Calculated properties

MnF4 (P21/c) by HSE06 -> computed bandgap energy 4.48 eV